First-principles data

1. orthorhombic Fe3Ga [Immm], +2% [010] uniaxial strain, lateral dimensions fixed: PBEsol net magnetic moment μ 1.67 μB/atom
2. tetragonal MnRu2Zn [P4/mmm]: r2SCAN + spin-orbit coupling m_orb(Mn) for M ∥ c 0.029 μ_B
3. monoclinic Pt2Sn3 [P2_1/m], ε_biax = +1.5% in the (010) plane: r2SCAN longest Pt bond length in the first coordination shell 3.381 Å, lattice strain perpendicular to the (010) planes -2.356 %
4. interface between IrSn and Ge(001): r2SCAN specific interface energy γi 0.65 J/m^2
5. double perovskite Sr2ZnUO6, at T = 300 K: r2SCAN phonon thermal conductivity (κph) 2.6 W/mK, phonon thermal conductivity of the isotopically pure crystal 2.6 W/mK, lattice thermal conductivity at a crystallite size of 100 nm 2.2 W/mK, lattice thermal diffusivity αL 1.0 mm²/s, constant-volume heat capacity 2.53 MJ/(m³ K), heat-capacity-weighted phonon–phonon linewidth in per cent of frequency 4.4
6. hexagonal SrGaAsO [P6_3mc]: r2SCAN (remark: without LO-TO splitting) highest phonon wavenumber at q = 0 (without LO–TO splitting) 645 cm⁻¹
7. B2 IrAl, ε_biax = -0.75% in the (111) plane: PBEsol (remark: doubtful) ⟨vF⟩ 4.112 10⁵ m/s
8. monoclinic MnCo [Cm]: r2SCAN bulk resistivity times mean free path along the axis where the product is largest 132 ×10⁻¹⁶ Ω m²